py-sc-fermi, on r2SCAN's energies with HSE06's band edges predicts that tetragonal TiSn₂O₆ (P4₂/mnm, #136) has a Fermi level at 300 K, above the valence-band top of 0.94 eV, a log10 of the free holes per cm³ at 300 K of 4.0 and a log10 of the dissolved acceptor atoms per cm³ of 17.8.